DFT results

C$_{17}$H$_{12}$BrF$_{5}$N$_{2}$ (space group P1) by r2SCAN+rVV10 => hole mass (at 19° from [111]) 8.4 m_e, hole mass (at 16° from [11−1]) 19 m_e, hole mass (at 20° from [1−1−1]) 46 m_e
alpha-KAl(NH$_{2}$)$_{4}$ by r2SCAN meta-GGA => hole mass (along c) 2.7 m_e, hole mass (along b) 4.3 m_e, hole mass (along a) 5.6 m_e
BaReH$_{9}$ (space group P6$_{3}$/mmc) by r2SCAN meta-GGA => hole mass (in the ab plane) 1.5 m_e, hole mass (along c) 0.91 m_e
trigonal LaF$_{3}$ by r2SCAN meta-GGA => hole mass (in the ab plane) 7.9 m_e, hole mass (along c) 1.0 m_e
KLiCuBr$_{4}$ (space group P-1) by r2SCAN+rVV10 => hole mass (at 6° from [01−1]) 3.8 m_e, hole mass (at 19° from [111]) 7.3 m_e, hole mass (at 16° from a) 15 m_e
C$_{10}$H$_{13}$N$_{3}$O$_{6}$ (space group P1) by r2SCAN+rVV10 => hole mass (at 3° from [1−10]) 2.9 m_e, hole mass (at 28° from the normal to the bc plane) 44 m_e
Hg$_{2}$(CN$_{2}$)Cl$_{2}$ (space group P2$_{1}$/c) by r2SCAN meta-GGA => hole mass (at 15° from [10−1]) 1.1 m_e, hole mass (along b) 1.2 m_e, hole mass (at 15° from [101]) 2.8 m_e
Na$_{4}$Pa$_{3}$NbN$_{8}$ (space group R-3m) by r2SCAN meta-GGA => hole mass (in the ab plane) 0.59 m_e, hole mass (along c) 4.4 m_e
3R-CuGaO$_{2}$ by r2SCAN meta-GGA => hole mass (in the ab plane) 1.6 m_e, hole mass (along c) 4.3 m_e
ThS$_{2}$Br$_{2}$ (space group C2/m) by r2SCAN+rVV10 => hole mass (along [101]) 1.5 m_e, hole mass (at 2° from [10−1]) 14 m_e
CsKLiBi (space group R3m) by r2SCAN+rVV10 => hole mass (in the ab plane) 0.93 m_e, hole mass (along c) 31 m_e
FeTaO$_{4}$ (space group Pnc2) by r2SCAN+U => hole mass (along c) 1.1 m_e, hole mass (along a) 2.7 m_e, hole mass (along b) 3.3 m_e
Li2TlInTe4 (space group I-4) by r2SCAN+rVV10 => hole mass (in the ab plane) 0.72 m_e, hole mass (along c) 0.69 m_e
Ba2Zn(PO4)2 (space group C2/m) by r2SCAN meta-GGA => hole mass (along b) 1.2 m_e, hole mass (at 3° from a) 2.3 m_e, hole mass (at 3° from the normal to the ab plane) 8.8 m_e
Cs$_{2}$NaNpCl$_{6}$ (space group I4/m) by r2SCAN+rVV10 => hole mass (in the ab plane) 32 m_e, hole mass (along c) 29 m_e
ZnInSnCl5 (space group C2/c) by r2SCAN+rVV10 => hole mass (at 9° from [10−1]) 1.1 m_e, hole mass (along b) 2.9 m_e, hole mass (at 14° from [101]) 5.0 m_e